* Ti$_{6}$C$_{2}$O in P4$_{2}$/mnm: PBEsol formation energy -1.16 eV per atom